[r2SCAN+U fit to orders] orthorhombic CrVMoO6 (Pmn2_1, no. 31), transition: Curie: Curie-Weiss temperature by the fit to orders = 215 K, spin-wave stiffness by the fit to orders = 148 meV Å²